DFT results

1. KScPo2 [P6_3/mmc]: PBEsol Debye characteristic temperature from elastic data 167.4 K
2. TiTaNi2Si2 [Amm2]: PBEsol Debye characteristic temperature from elastic data 363.7 K
3. Nb2Mo5 [C2/m]: r2SCAN Debye characteristic temperature from elastic data 432.9 K
4. Cd2Si2PAs3 [C2]: PBEsol Debye characteristic temperature from elastic data 310.3 K
5. BaSiOSe2 [P2_12_12_1]: HSE06 Debye characteristic temperature from elastic data 210.4 K
6. Pd5Sn [Cmme]: PBEsol Debye characteristic temperature from elastic data 284.1 K
7. Mg2TiVIr2Zn2 [P-4m2], 1 + 1 superlattice: LDA Debye characteristic temperature from elastic data 320.4 K
8. Ba2Ni3Ga [Pmm2]: PBEsol Debye characteristic temperature from elastic data 212.9 K
9. ZrTa2MoB4 [Pmm2]: PBEsol Debye characteristic temperature from elastic data 633.9 K
10. NaAcPb2Se4 [I4/mmm]: PBEsol Debye characteristic temperature from elastic data 201.2 K
11. In3AlN3Sb [Pmm2]: HSE06 Debye characteristic temperature from elastic data 336.1 K